Computed values

formula, symmetry, case, functional, remark, result
TiAuZn, P4mm, -, SOGGA, -, heat of formation -0.30 eV per atom
SrPdAu4, F-43m, -, DFT (r2SCAN), -, L* 80; CIELAB a* 7; CIE 1976 b* coordinate 6; colour coordinate C* (CIELAB) 9
amorphous Si-Zr-O (cation ratio Si:Zr = 91:9), -, -, r2SCAN+rVV10, a learned potential made the glass; the cells have voids, mean Born effective charge of oxygen -1.67 e; mean Born effective charge of silicon 3.25 e; mean Born effective charge of zirconium 4.18 e
La3Al2Ge2, C2/m, -, DFT (r2SCAN), -, density of states at the Fermi level 0.51 per eV per atom
Y3Pt3Al, Cmcm, -, DFT (r2SCAN), -, V/N 21.5 A^3/atom
Ba2FeAs2O6, C2/m, -, r2SCAN+U, -, 300 K effective density of valence-band states NV 1.1e+21 cm⁻³; splitting between the top valence band and the next same-spin band 1.05 eV; absolute energy difference between the majority- and minority-spin VBMs 0.59 eV
Ba2MnPuO6, Fm-3m, -, hybrid DFT (HSE06), -, calculated lowest direct bandgap 0.85 eV
Pb2Sn2SSe3, P4mm, -, BEEF-vdW, -, lowest optical phonon frequency at Γ (imaginary shown as negative) -39.97 cm⁻¹
"amorphous P–Te–Se (14 at.% P, 39 at.% Te and 47 at.% Se)", -, -, r2SCAN+rVV10, a learned potential made the glass, specific heat capacity in the harmonic approximation at 100 K 0.201 kJ/(kg K); specific heat capacity in the harmonic approximation at 150 K 0.230 kJ/(kg K); specific heat capacity in the harmonic approximation at 200 K 0.246 kJ/(kg K); specific heat capacity in the harmonic approximation at 250 K 0.254 kJ/(kg K); specific heat capacity in the harmonic approximation at room temperature 0.260 kJ/(kg K); specific heat capacity in the harmonic approximation at 400 K 0.265 kJ/(kg K)
LaCoRu2B2, Cmmm, -, DFT (r2SCAN), -, highest spin moment in any atom-centred sphere 0.71 μ_B
GaAl2BN4, I-42m, "(001) biaxial strain, ε = -1%", DFT (r2SCAN), -, E(ε) − E(0) 2.402 meV per atom; mean in-plane normal stress in the tension-positive convention -3.937 GPa
Mn3Fe2Pt, P3m1, -, hybrid DFT (HSE06), not the ground state, heat of formation 0.00 eV per atom
Ba3Pd4As4, C2/m, -, hybrid DFT (HSE06), -, calculated band gap 0.00 eV
CaNb2F11, Ibam, -, DFT (r2SCAN), -, μ_0M_s 0.059 T; spin polarisation at the Fermi level 100 %
La4Zn3O9, Pnma, -, DFT (r2SCAN), -, average electron effective mass 0.95 mₑ
Na2Mg2RuH8, Pbam, -, DFT (r2SCAN), -, lattice vibrational free energy at 50 K 131 meV per atom; lattice vibrational free energy at 100 K 129 meV per atom; lattice vibrational free energy at 200 K 123 meV per atom; lattice vibrational free energy at 298 K 111 meV per atom; lattice vibrational free energy at 600 K 48 meV per atom; lattice vibrational free energy at 1000 K -81 meV per atom